{"formula": "(100)-oriented Al2Ru3Sc surface", "sg": "Cmmm", "xc": "DFT-r2SCAN", "adsorption energy of whole N2 in r2SCAN [eV]": -1.53}